Cu3O4 (space group I41/a, No. 88)
functional: r2SCAN meta-GGA
cell volume (28 atoms): 272.7 Å³
volume per atom: 9.740 Å³

SbVC2 (space group P63mc, No. 186)
functional: r2SCAN meta-GGA
cell volume: 111.2 Å³
number of atoms in the cell: 8
volume per atom: 13.90 Å³